Compound	Symmetry	Method	Net magnetic moment [μB per formula unit]
Cs2AgCl4	No. 139	r2SCAN+rVV10	0.00